Formula, Space group, Functional, Plasma energy [eV], rms Fermi velocity ⟨v_F²⟩^(1/2) [×10⁵ m/s], Bulk resistivity × electron mean free path [×10⁻¹⁶ Ω m²], Smallest principal plasma frequency [eV], Maximum plasma frequency [eV], ρλ product along the best axis [×10⁻¹⁶ Ω m²]
Sn2PtBa2, "C2/m, monoclinic", DFT-r2SCAN, 2.65, 4.13, 31.8, 1.43, 3.33, 19.0